Task: estimate the HSE06 hybrid DFT result for a carbon dopant on a gallium site adjacent to the gallium vacancy in gallium nitride.
Answer: pair binding energy (positive = bound) for E_F at the VBM 0.95 eV, pair binding energy (positive = bound) for E_F at midgap 1.95 eV, pair binding energy (positive = bound) for E_F at the CBM 2.43 eV and pair binding energy (positive = bound) for neutral pair from neutral constituents 3.69 eV